DFT results

compound  space group  method  remark  result
orthorhombic Mn₂SrKO₅  Pmc2₁  r2SCAN meta-GGA  -  unit-cell volume (Z = 2) 227.3 Å³; volume per atom 12.63 Å³
KIrSe2  P-3m1  PBEsol0  -  volume of the unit cell (Z = 1) 89.59 Å³; volume per atom 22.40 Å³
trigonal Sn₂CuNi₈In  P3m1  r2SCAN+rVV10  -  unit cell volume 151.2 Å³; number of formula units Z 1; volume per atom 12.60 Å³
trigonal ReMoW₂Se₈  P3m1  PBE+D3(BJ)  -  unit-cell volume 235.4 Å³; number of formula units Z 1
CFN  Imm2  DFT-LDA  doubtful  unit cell volume 84.45 Å³; number of atoms in the cell 6
B2 AlRu  -  optB88-vdW  -  volume of the unit cell 27.57 Å³; number of formula units Z 1
Ca2MgSe3  Immm  HSE06 hybrid DFT  -  volume of the unit cell 291.6 Å³; number of formula units Z 2
Zn2Si  Fm-3m  DFT (PBEsol)  -  cell volume V 196.4 Å³; number of formula units Z 4